{"compound": "Co2IrNi", "space_group": "R-3m", "method": "PET-OMat-S (machine-learned potential)", "remark": "not the ground state", "volume of the conventional unit cell (hexagonal axes, 12 atoms) [Å³]": 145.3}
{"compound": "NaO6ScV2", "space_group": "Pmc2_1", "method": "r2SCAN meta-GGA", "volume of the conventional unit cell (Z = 2) [Å³]": 199.6}
{"compound": "GdNaPb", "space_group": "P6_3/mmc", "method": "DFT (PBE)", "volume of the conventional unit cell (Z = 2) [Å³]": 171.4}
{"compound": "C34H22S4", "space_group": "C2/m", "method": "r2SCAN+rVV10", "volume of the conventional unit cell [Å³]": 1297, "number of formula units Z": 2}
{"compound": "BIn2O12P3", "space_group": "P6_3/m", "method": "HSE06 hybrid DFT", "volume of the conventional unit cell [Å³]": 460.8, "number of atoms in the cell": 36}
{"compound": "L12 LaSn3", "space_group": "Pm-3m", "method": "r2SCAN meta-GGA", "volume of the conventional unit cell [Å³]": 110.6, "number of formula units Z": 1, "volume per atom [Å³]": 27.64}
{"compound": "Cs3La2NaO12Ru2", "space_group": "P-4m2", "method": "r2SCAN meta-GGA", "volume of the conventional unit cell [Å³]": 318.8, "number of formula units Z": 1}
{"compound": "Al4As2CsRu6", "space_group": "P4/mmm", "method": "r2SCAN meta-GGA", "volume of the conventional unit cell [Å³]": 231.7, "number of formula units Z": 1}
{"compound": "hexagonal GaInO3", "space_group": "P6_3/mmc", "method": "DFT-LDA", "volume of the conventional unit cell (10 atoms) [Å³]": 112.0}
{"compound": "Al4NbZr", "space_group": "P6/mmm", "method": "HSE06 hybrid DFT", "volume of the conventional unit cell (6 atoms) [Å³]": 102.0}
{"compound": "δ-H2Ti", "method": "DFT (PBEsol)", "volume of the conventional unit cell (Z = 4) [Å³]": 83.76}
{"compound": "Cd2AsI", "space_group": "P-6m2", "method": "MACE-MPA-0 (machine-learned potential)", "volume of the conventional unit cell (Z = 1) [Å³]": 114.2, "volume per atom [Å³]": 28.54}